Computed values

Compound	Space group	Theory	Result
monoclinic Tl3NpSn2S6	C2/m	r2SCAN+rVV10	absolute value of the spin moment μ_S at the Np site (SOC included) 2.76 Bohr magnetons
tetragonal Hf2CoRh	P4/mmm	DFT-r2SCAN	absolute value of the spin moment μ_S at the Co site (SOC included) 1.60 Bohr magnetons; absolute value of the spin moment μ_S at the Rh site (SOC included) 0.21 Bohr magnetons; spin contribution to the total magnetic moment with SOC 1.49 μB per formula unit
FeIr2Pd	R3m	DFT-r2SCAN	absolute value of the spin moment μ_S at the Fe site (SOC included) 3.01 Bohr magnetons
orthorhombic UH2Te	Pmmn	DFT-r2SCAN	absolute value of the spin moment μ_S at the U site (SOC included) 1.57 Bohr magnetons
SrNiIrSn2	I-4m2	DFT-r2SCAN	absolute value of the spin moment μ_S at the Ni site (SOC included) 0.43 Bohr magnetons; absolute value of the spin moment μ_S at the Ir site (SOC included) 0.16 Bohr magnetons
monoclinic K3Pa2PuSe6	C2/m	r2SCAN+rVV10	absolute value of the spin moment μ_S at the Pa site (SOC included) 1.12 Bohr magnetons; absolute value of the spin moment μ_S at the Pu site (SOC included) 4.94 Bohr magnetons
NiRuTeO6	P-31c	r2SCAN+U	absolute value of the spin moment μ_S at the Ni site (SOC included) 1.72 Bohr magnetons; absolute value of the spin moment μ_S at the Ru site (SOC included) 1.11 Bohr magnetons
trigonal NaTlMoBr6	P-31c	r2SCAN+U+rVV10	absolute value of the spin moment μ_S at the Tl site (SOC included) 0.21 Bohr magnetons; absolute value of the spin moment μ_S at the Mo site (SOC included) 2.23 Bohr magnetons
monoclinic PuTa4S8	C2/m	DFT-r2SCAN	absolute value of the spin moment μ_S at the Pu site (SOC included) 4.56 Bohr magnetons
trigonal CaInPuBr6	P-31c	r2SCAN+U	absolute value of the spin moment μ_S at the Pu site (SOC included) 4.65 Bohr magnetons; spin contribution to the total magnetic moment with SOC 4.86 μB per formula unit
monoclinic CsLiPuCl5	C2/c	r2SCAN+rVV10	absolute value of the spin moment μ_S at the Pu site (SOC included) 4.55 Bohr magnetons; spin contribution to the total magnetic moment with SOC 4.86 μB per formula unit
monoclinic NiAg2Au8	C2/m	DFT-r2SCAN	absolute value of the spin moment μ_S at the Ni site (SOC included) 0.43 Bohr magnetons